In3GaSe3S, neutral selenium antisite on the sulfur site in a sheet, 32-site supercell; HISS (remark: doubtful); ionization potential: 6.78 eV